Formula  Symmetry  Method  Remark  Result
Al₁₀Si₁₅O₄₄  No. 1  HSE  -  unit-cell volume (Z = 1) 1056 Å³
AlGa₂MnSe₆  No. 15  r²SCAN  -  unit-cell volume (Z = 4) 903.2 Å³
CdSc2Se4  Fd-3m  r²SCAN  -  unit-cell volume (56 atoms) 1434 Å³; volume per atom 25.60 Å³
Pd12TeSeS2  Imm2  GGA-PBEsol  -  unit-cell volume 505.5 Å³; number of atoms in the cell 32
In₈As₂PSb₅  No. 8  N12  -  unit-cell volume 1017 Å³; number of atoms in the cell 32; volume per atom 31.77 Å³
SrAg2GaGe  Imm2  PET-MAD-S 1.6 (machine-learned potential)  -  unit-cell volume (Z = 2) 217.2 Å³
SrCaIr2Fe2Sn4  C222  r²SCAN+rVV10  not the ground state  unit-cell volume 436.5 Å³; number of formula units Z 2
In₄Ag₆AuCo  No. 8  PET-OMat-S (machine-learned potential)  -  unit-cell volume 451.7 Å³; number of atoms in the cell 24
A15 Nb3Ga  Pm-3n  SevenNet-l3i5 (machine-learned potential)  -  unit-cell volume 140.5 Å³; number of atoms in the cell 8
Fe₄TiLaSi₄  No. 12  SevenNet-0 (machine-learned potential)  -  unit-cell volume (20 atoms) 289.0 Å³
Ga₃NiSc₂  No. 8  r²SCAN  -  unit-cell volume 200.2 Å³; number of formula units Z 2
Co2TaN3  C2/m  GGA-PBEsol  -  unit-cell volume 209.6 Å³; number of atoms in the cell 24
La₂SbS  No. 12  r²SCAN+D3(BJ)  -  unit-cell volume 242.4 Å³; number of atoms in the cell 8; volume per atom 30.30 Å³
Zn₃Hg₂Be₃S₈  No. 156  r²SCAN  -  unit-cell volume (Z = 1) 303.7 Å³
SnZrMg₂O₆  No. 225  GGA-PBEsol  -  unit-cell volume (40 atoms) 523.2 Å³
Al₂Fe₃Mn  No. 65  GGA-PBEsol  -  unit-cell volume (12 atoms) 132.6 Å³
Pd₄W  No. 87  DFT-LDA  -  unit-cell volume (Z = 2) 142.1 Å³
Ge2Te3  P-31m  r²SCAN  -  unit-cell volume (Z = 2) 308.3 Å³
Sr2ZnO2Br2  C2/m  r²SCAN  -  unit-cell volume (Z = 2) 307.6 Å³
Nd3Y2Ge3  P63/mcm  r²SCAN  -  unit-cell volume 432.3 Å³; number of formula units Z 2
Cu₂MgSiS₂TeSe  No. 8  GGA-PBEsol  -  unit-cell volume (Z = 2) 335.5 Å³; volume per atom 20.97 Å³
PaLiO₃  No. 161  r²SCAN+rVV10  -  unit-cell volume (hexagonal axes) 389.7 Å³; number of formula units Z 6
LuLaMgO₄  No. 107  MACE-MPA-0 (machine-learned potential)  -  unit-cell volume (Z = 2) 178.2 Å³; volume per atom 12.73 Å³
Pb2SnHg2Se5  R3m  SevenNet-l3i5 (machine-learned potential)  -  unit-cell volume (hexagonal axes) 819.8 Å³; number of atoms in the cell 30
chalcopyrite AgInSe2  I-42d  GGA-PBE  -  unit-cell volume 461.5 Å³; number of formula units Z 4
ZrS₂Br₂  No. 12  HSE06+D3  -  unit-cell volume (Z = 4) 543.8 Å³
LiK₃Rb₂I₆  No. 12  r²SCAN+rVV10  -  unit-cell volume (24 atoms) 1013 Å³
BeLi₂SiO₄  No. 14  r²SCAN  -  unit-cell volume 284.8 Å³; number of atoms in the cell 32
Mg2HgZnTe4  I-42m  MACE-MPA-0 (machine-learned potential)  -  unit-cell volume 544.8 Å³; number of atoms in the cell 16; volume per atom 34.05 Å³
Ga₂Ag₁₀Ca  No. 69  r²SCAN  -  unit-cell volume (52 atoms) 958.9 Å³
α-Cs₃Sb₂Cl₉  No. 150  GGA-PBE  -  unit-cell volume 502.0 Å³; number of atoms in the cell 14; volume per atom 35.85 Å³
PdMn₅  No. 65  r²SCAN  -  unit-cell volume 174.7 Å³; number of atoms in the cell 12